crystal & symmetry & theory & remark & result \\
\hline
ZrNbRh$_6$ & P6$_3$/mmc & r²SCAN & - & energy above hull 13 meV/atom; cohesive energy 6.24 eV/atom; states at Fermi level 0.71 per eV per atom; unenhanced Sommerfeld coefficient 13.44 mJ/(mol K²); density 11.25 g/cm³ \\
MnTi$_4$S$_8$ & C2/m & r²SCAN & - & energy above hull 0.0 meV/atom; cohesive energy 5.02 eV/atom; states at Fermi level 0.35 per eV per atom; unenhanced Sommerfeld coefficient 10.7 mJ/(mol K²); density 3.44 g/cm³ \\
Ni$_2$Rh$_3$Pt & C2/m & r²SCAN & - & energy above hull 45 meV/atom; cohesive energy 5.22 eV/atom; states at Fermi level 1.16 per eV per atom; unenhanced Sommerfeld coefficient 16.38 mJ/(mol K²); density 13.04 g/cm³; formation energy with spin-orbit coupling -0.007 eV/atom \\
FeNiGa$_2$ & P4/mmm & r²SCAN & - & energy above hull 99 meV/atom; cohesive energy 3.96 eV/atom; states at Fermi level 0.27 per eV per atom; unenhanced Sommerfeld coefficient 2.52 mJ/(mol K²); density 8.61 g/cm³ \\
TiVGa$_2$ & P4/mmm & r²SCAN & - & energy above hull 17 meV/atom; cohesive energy 4.17 eV/atom; states at Fermi level 0.47 per eV per atom; unenhanced Sommerfeld coefficient 4.40 mJ/(mol K²); density 6.65 g/cm³ \\
TiCo$_4$Cu & F$\bar{4}$3m & r²SCAN & - & energy above hull 73 meV/atom; cohesive energy 4.64 eV/atom; states at Fermi level 0.97 per eV per atom; unenhanced Sommerfeld coefficient 13.74 mJ/(mol K²); density 8.01 g/cm³ \\
Nd$_{10}$Au$_3$As$_8$O$_{10}$ & I4/m & r²SCAN & 4f levels left out & energy above hull 0.0 meV/atom; states at Fermi level 0.05 per eV per atom; unenhanced Sommerfeld coefficient 3.7 mJ/(mol K²); density 7.42 g/cm³; formation energy with spin-orbit coupling -2.388 eV/atom \\
FrAg4Cl7 & Immm & r2SCAN+rVV10 & - & energy above hull 11 meV/atom; states at Fermi level 0.55 per eV per atom; unenhanced Sommerfeld coefficient 15.7 mJ/(mol K²); density 5.05 g/cm³; formation energy with spin-orbit coupling -0.949 eV/atom \\